First-principles data

Compound; Symmetry; Case; Functional; Result
tetragonal Be2F7LiNa2; P-421m; -; r2SCAN; "electrons per atom (filled shells, F 2p) 5.7; band centre from the valence band top (filled shells, F 2p) -1.39 eV"
tetragonal Mn3O2Sb2Sr2(118) surface; I4/mmm; outermost layer a half-occupied layer of Mn, subsurface SrSb; r2SCAN; work function 3.04 eV
trigonal Ga2Ir3Ni; P-3m1; -; r2SCAN; density of states within about 0.2 eV of the Fermi level 0.774 states/eV per atom
monoclinic Cs2Cu(SeO4)2·4H2O; P21/c; -; HSE06; sizes of the largest moments within atomic spheres (Cu) 0.79 μB